DFT results

crystal & space group & functional & result \\
\hline
KCo2Se2 & I4/mmm & r2SCAN+rVV10 & conventional cell volume (10 atoms) 203.5 Å³ \\
Cs3Nd2TbTe6 & C2/m, no. 12 & r2SCAN+rVV10 & conventional cell volume (Z = 2) 969.4 Å³ \\